Calculated properties

PBEsol run on LiSeSbS [#6] finished: volume of the conventional unit cell = 88.17 Å³, number of atoms in the cell = 4
r²SCAN-L run on SrAu2GaSn [#44] finished: volume of the conventional unit cell (10 atoms) = 236.6 Å³
r²SCAN+rVV10 run on LiCaBi [#62] finished: volume of the conventional unit cell = 307.3 Å³, number of atoms in the cell = 12
r²SCAN+rVV10 run on Pt3Bi4Se2 [#157] finished: volume of the conventional unit cell (Z = 1) = 220.8 Å³, volume per atom = 24.53 Å³
r²SCAN run on BeSiP2 [#122] finished: volume of the conventional unit cell (16 atoms) = 267.1 Å³
r²SCAN run on TaW4Ru [#164] finished: volume of the conventional unit cell = 95.01 Å³, number of formula units Z = 1, volume per atom = 15.84 Å³
r²SCAN run on ZrFe3 [Pm-3m] finished: volume of the conventional unit cell = 56.24 Å³, number of atoms in the cell = 4
PBE+D3(BJ) run on D019 MgCd3 finished: volume of the conventional unit cell = 163.4 Å³, number of formula units Z = 2, volume per atom = 20.43 Å³
PBEsol run on Pb6Se2STe3 [#8] finished: volume of the conventional unit cell (Z = 2) = 728.1 Å³, volume per atom = 30.34 Å³
r²SCAN run on Ba2N2Cl [#15] finished: volume of the conventional unit cell (20 atoms) = 473.3 Å³
r²SCAN run on CsRb2Br3 [#164] finished: volume of the conventional unit cell = 263.3 Å³, number of atoms in the cell = 6
PBEsol run on Cd2HgZnTe4 [#8] finished: volume of the conventional unit cell = 522.2 Å³, number of formula units Z = 2
PBEsol run on Pb4SnS2Se3 [#8] (remark: doubtful: it relaxed to a cell whose proportions differ from the given one's by over 8%) finished: volume of the conventional unit cell (Z = 2) = 537.1 Å³
PBEsol run on YRu2 [#194] finished: volume of the conventional unit cell (12 atoms) = 206.4 Å³
r²SCAN run on ordered SnSe0.25Te0.75 [#123] finished: volume of the conventional unit cell = 247.7 Å³, number of atoms in the cell = 8
HSE06 run on LiSePS [#6] finished: volume of the conventional unit cell = 77.67 Å³, number of atoms in the cell = 4, volume per atom = 19.42 Å³